First-principles data

compound; space group; functional; S K-edge XLD [Mb]; energy of the first S K-edge peak below the conduction band minimum (BSE) [eV]
In5 S3 Sb3; Pmm2, orthorhombic; BSE on r2SCAN; 0.29; -0.8